Simulation summary

When Rb2Ti3O7 (P21/m) is calculated with r2SCAN meta-GGA, the energy above hull (E_hull) is 16 meV per atom, the atomization energy per atom is 5.97 eV atom⁻¹ and the ρ_calc is 4.20 g cm⁻³.

We ran r2SCAN meta-GGA on the Sc2Pt/Si(110) interface and found that its interfacial energy per unit area (γ_int) is 0.10 J/m^2.